With r2SCAN, we obtain for Cu2Ir7La3 (#166) an energy above the convex hull of 0.0 meV per atom, a cohesion energy of 6.38 eV/atom, a D(EF) of 0.60 per eV per atom, a γ_bare of 16.9 mJ/(mol K²), a D_calc of 14.61 g/cm^3 and a ΔHf (incl. SOC) of -0.592 eV/atom.
Calculations on Fe5Mg (#216) with r2SCAN yield an energy above the convex hull of 194 meV per atom, a cohesion energy of 3.98 eV/atom, a D(EF) of 1.35 per eV per atom, a γ_bare of 19.14 mJ/(mol K²) and a D_calc of 6.34 g/cm^3.
With r²SCAN+rVV10, we obtain for vanadium(IV) telluride (VTe2) (#12) an energy above the convex hull of 85 meV per atom, a cohesion energy of 3.78 eV/atom, a D(EF) of 0.47 per eV per atom, a γ_bare of 3.36 mJ/(mol K²), a D_calc of 6.56 g/cm^3 and a ΔHf (incl. SOC) of -0.460 eV/atom.
With PBEsol+DMFT, we obtain for NbVAs2Te2 (C2/c) a γ of 44.238 mJ/(mol K²).
Calculations on NbV2Ru (Fm-3m) with r2SCAN yield an energy above the convex hull of 62 meV per atom, a cohesion energy of 5.77 eV/atom, a D(EF) of 0.50 per eV per atom, a γ_bare of 4.76 mJ/(mol K²) and a D_calc of 8.62 g/cm^3.
Calculations on glassy Hf21.4Zr14.8O46.6N17.2 with r²SCAN+rVV10 (remark: a learned potential made the glass) yield a vibrational entropy at 300 K of 2.39 k_B per atom and a zero-point energy of 67.8 meV per atom.
Calculations on PdLaSiN (#129) with PBEsol+DMFT yield a γ of 3.748 mJ/(mol K²).
Calculations on Ti7Hf (#194) (double counting: fixed, bands: pbesol, kelvin: 600) with PBEsol+DMFT at 600 K with a fixed double counting yield a percentage of magnetic-ion-derived states at the poorer edge of the DMFT gap Eg, reported as 0 if Eg is zero or set by a wide band of 0.00 % and an electronic heat capacity coefficient by DMFT of 34.4 mJ/(mol K²).
Calculations on PtCa6Ba2 (#225) with r2SCAN yield an energy above the convex hull of 15 meV per atom, a cohesion energy of 2.75 eV/atom, a D(EF) of 0.75 per eV per atom, a γ_bare of 15.84 mJ/(mol K²), a D_calc of 3.00 g/cm^3 and a ΔHf (incl. SOC) of -0.262 eV/atom.
With r²SCAN+U, we obtain for Li2FeS2O8 (#14) a constant-volume heat capacity at 50 K of 32 J/(mol K), a constant-volume heat capacity at 100 K of 88 J/(mol K), a constant-volume heat capacity at 200 K of 164 J/(mol K), a constant-volume heat capacity at 298 K of 211 J/(mol K), a constant-volume heat capacity at 600 K of 278 J/(mol K) and a constant-volume heat capacity at 1000 K of 306 J/(mol K).
Calculations on Mg2Pd3Hg (Cmmm) with r2SCAN yield an energy above the convex hull of 6 meV per atom, a cohesion energy of 3.28 eV/atom, a D(EF) of 0.24 per eV per atom, a γ_bare of 3.36 mJ/(mol K²), a D_calc of 9.68 g/cm^3 and a ΔHf (incl. SOC) of -0.597 eV/atom.
With r2SCAN, we obtain for SnInY (#63) an energy above the convex hull of 44 meV per atom, a cohesion energy of 3.85 eV/atom, a D(EF) of 0.53 per eV per atom, a γ_bare of 3.78 mJ/(mol K²), a D_calc of 6.85 g/cm^3 and a ΔHf (incl. SOC) of -0.595 eV/atom.